* chalcopyrite MgSiAs2 in I-42d: r2SCAN, from the elastic constants longitudinal sound speed of a polycrystal 5.50 km/s, shear sound speed of a polycrystal 3.00 km/s, Debye temperature from the elastic constants 345 K